According to r²SCAN+rVV10, LaLiFr$_{2}$Br$_{6}$ (Fm$\bar{3}$m) has a ΔE$_{f}$ of -2.09 eV per atom.
At the r²SCAN with HSE06 band edges level, a Cu interstitial in fluorite calcium fluoride shows a ZPL energy for electron capture by the +2 charge state of 6.45 eV, a Franck-Condon shift d$_{FC}$ for capture of an electron by a center of charge +2 of 2.21 eV, an average phonon energy ⟨ħω⟩ for electron trapping at a defect of charge +2 of 47 meV, a Huang–Rhys factor (lower bound) for electron capture in the +2 charge state of 46.6, a classical energy barrier to non-radiative electron capture by the defect in charge state +2 of 2.03 eV and an emission peak energy for radiative electron capture in charge state +2 of 4.24 eV.
According to r²SCAN, Nb6VW2 (C2/m) has a mean atoms-in-molecules (AIM) charge on Nb of 0.23 e, a mean atoms-in-molecules (AIM) charge on V of 0.55 e and a mean atoms-in-molecules (AIM) charge on W of -0.95 e.
At the r²SCAN+rVV10 level, the (0001) surface of 1T-VSe2 (P-3m1) shows a surface formation energy of 0.19 J/m².
According to r²SCAN, CoMoBaP$_{2}$ (I$\bar{4}$m2) has a magnitude of the Mo quadrupole coupling constant of 2.31 MHz, a max. NQR freq. (Mo) of 0.692 MHz, a V$_{zz}$ at the Co nucleus of 4.76 ×10²¹ V/m², an electric field gradient asymmetry η at the cobalt nucleus of 0.06, a magnitude of the Co quadrupole coupling constant of 48.3 MHz and a max. NQR freq. (Co) of 10.3 MHz.
According to MACE-MPA-0 (machine-learned potential), In12C2P3N (P1) (+1.2% biaxial strain in the (001) plane) has a cell volume per atom of 21.8 Å³/atom.
At the r²SCAN level, NaPO3NH3 (P63) shows a number of electrons in occupied 1s states per H atom of 0.5 and a centroid of the occupied H 1s PDOS (E$_{VBM}$ = 0) of -6.83 eV.
According to r²SCAN with HSE06 band edges, a Ce substitutional on In in GaInN$_{2}$ (I$\bar{4}$2d) (remark: further charges may be stable) has a zero-phonon line energy E$_{ZPL}$ for capture of a hole by the defect with charge 0 of 1.29 eV, a lattice relaxation energy for hole capture by the 0 charge state of 0.29 eV, a mean phonon energy E$_{ph}$ for capture of a hole by the 0 charge state of 69 meV, a Huang–Rhys factor S (lower bound, hole capture, q = 0) of 4.2, a ΔE$_{b}$ (classical, nonradiative hole capture, q = 0) of 0.87 eV and a photoluminescence peak energy for radiative recombination of a valence-band hole with the defect in charge state 0 of 1.00 eV.